Simulation summary

[r²SCAN] monoclinic ordered Cd0.3Hg0.1Zn0.6S (Pm): computed band gap = 1.55 eV
[HSE06] hexagonal Ti3Ni3GeSi2(10-10) slab (P-62m), film 15.8 angstroms in thickness: computed band gap = 0.00 eV
[r²SCAN] tetragonal Th2Pt3CuAl4 (P-4m2): computed band gap = 0.00 eV
[HSE06] CdMgSeTe (R3m): computed band gap = 1.82 eV
[HSE06] TaSbSe4 (C2/m): computed band gap = 0.00 eV
[DD-RSH-CAM] hexagonal Y3CuSnSe7 (P6_3): computed band gap = 2.27 eV
[HSE06] monoclinic C16H16ClNO3 (P2_1): computed band gap = 3.36 eV
[r²SCAN] tetragonal RbAg2PO4 (I-42m): computed band gap = 1.49 eV